Formula  Space group  System  Method  Migration energy for three-dimensional diffusion [eV]
zirconium digermanide (ZrGe₂)  Cmcm, no. 63  interstitial germanium diffusion, path: the easiest that leads in all three directions  r2SCAN on a learned potential's paths  1.26